Computed values

the CdAg₂GeTe₂Se₂(100) surface in C2, monoclinic was studied in the study of adsorption in HSE06 (starting from r²SCAN+rVV10's structures), where its adsorption energy of H by HSE06 equals 1.13 eV.
Within the study of adsorption in HSE06 (starting from r²SCAN's structures), the MgLa₃N(100) surface in Pm3̄m, cubic (remark: on one of two sides that nearly tie) is found to have an adsorption energy of H by HSE06 of -0.83 eV.